DFT results

- alpha-hafnium molybdate: a photodiode's simulation (drift-diffusion, with HSE06's gap and AMSET on r²SCAN's bands) photodetector bandwidth 4.70 GHz, bandwidth × quantum efficiency 4.70 GHz, saturation photocurrent density 604.4 A/cm², QE at 213 nm 100 %
- KZnGaAs2 in Pnma, No. 62, wavelength: 850, thickness: 1500, diameter: 30, bias: 3, gap: HSE06, bands: hse06: a photodiode's simulation (drift-diffusion, with HSE06's gap and carriers and r²SCAN's spectrum) photodetector bandwidth 8.64 GHz, QE at 850 nm 98 %, bandwidth × quantum efficiency 8.48 GHz, saturation photocurrent density 996.8 A/cm²